Calculated properties

orthorhombic Nb5Cr (No. 65) by r²SCAN -> shear modulus μ 50.4 GPa, Young modulus 136 GPa, Poisson coefficient 0.35, density 8.29 g cm⁻³, bulk modulus 151 GPa, AU 0.36
MnZn13 (C2/m) by r²SCAN -> shear modulus μ 33.1 GPa, Young modulus 87.7 GPa, Poisson coefficient 0.33, density 7.44 g cm⁻³, bulk modulus 81.6 GPa
triclinic Zn10Fe3P11S36 (No. 1) by r2SCAN+rVV10 -> shear modulus μ 19 GPa, Young modulus 47 GPa
monoclinic Cu2Ta4O11 (No. 15) by r²SCAN -> shear modulus μ 62 GPa, Young modulus 170 GPa
monoclinic La2O2(O2) (No. 12) by r²SCAN -> shear modulus μ 50.9 GPa, Young modulus 135 GPa, Poisson coefficient 0.32, density 6.23 g cm⁻³, bulk modulus 123 GPa, AU 0.71
orthorhombic Y3Cu3Al8 (No. 71) by r²SCAN -> shear modulus μ 59.0 GPa, Young modulus 145 GPa, Poisson coefficient 0.23, density 4.42 g cm⁻³, bulk modulus 87.6 GPa, AU 0.49
cubic MnGa2Al2 (No. 224) by r²SCAN -> shear modulus μ 65 GPa, Young modulus 156 GPa
Ba2HgO2Br2 (C2/m) by r2SCAN+rVV10 -> shear modulus μ 16.7 GPa, Young modulus 44.2 GPa, Poisson coefficient 0.32, density 6.10 g cm⁻³, bulk modulus 40.1 GPa, AU 0.42
hexagonal Mn3Ge (P63/mmc) by r²SCAN -> shear modulus μ 61 GPa
PrCu3Fe4O12 (Im-3) by r2SCAN+U -> shear modulus μ 104 GPa, Young modulus 268 GPa, Poisson coefficient 0.29, density 6.09 g cm⁻³, bulk modulus 208 GPa, AU 0.00
Rb2BiWO4(PO4) (Ibca) by r²SCAN -> shear modulus μ 19.8 GPa, Young modulus 52.5 GPa, Poisson coefficient 0.33, density 5.26 g cm⁻³, bulk modulus 49.9 GPa, AU 2.2
hexagonal La10Ge3Sb3 (No. 189) by r²SCAN -> shear modulus μ 28.2 GPa, Young modulus 71.6 GPa, Poisson coefficient 0.27, density 6.39 g cm⁻³, bulk modulus 51.1 GPa, AU 0.06